DFT results

- monoclinic Ga4P2SbAs (Pm), 2:2 superlattice: r2SCAN average bond length from As to its 4 closest atoms 2.454 angstrom, average bond length from Sb to its 4 closest atoms 2.580 angstrom